Calculated properties

compound	space group	functional	result
YGaSe3	Cmc2_1	a calculation of effective masses (r2SCAN on HSE06+D3's structure, without spin-orbit coupling)	energy separation between the VBM and the opposite-spin valence band edge 0.00 eV
BiAlTeO6	Pna2_1	a calculation of effective masses (r2SCAN on HSE06's structure, without spin-orbit coupling)	energy separation between the VBM and the opposite-spin valence band edge 0.00 eV
CsZnBO3	P2_13	a calculation of effective masses (r2SCAN on HSE06's structure, without spin-orbit coupling)	energy separation between the VBM and the opposite-spin valence band edge 0.00 eV
Zn2P2Se6	P-31c	a calculation of effective masses (r2SCAN on HSE06+D3's structure, without spin-orbit coupling)	energy separation between the VBM and the opposite-spin valence band edge 0.00 eV
Ba4TiSn3O12	Im-3m	a calculation of effective masses (r2SCAN on HSE06's structure, without spin-orbit coupling)	energy separation between the VBM and the opposite-spin valence band edge 0.00 eV
CuInGe2P4	I-4	a calculation of effective masses (r2SCAN on HSE06's structure, without spin-orbit coupling)	energy separation between the VBM and the opposite-spin valence band edge 0.00 eV; larger of the average electron and hole effective masses in r2SCAN 0.38 mₑ